ordered In₀.₂₅Al₀.₇₅N (space group P3m1) by HSE06 → volume of the conventional unit cell 92.61 Å³, number of atoms in the cell 8
In1 Na1 Te2 (space group I4/mcm) by PBE → volume of the conventional unit cell (Z = 4) 515.4 Å³, volume per atom 32.21 Å³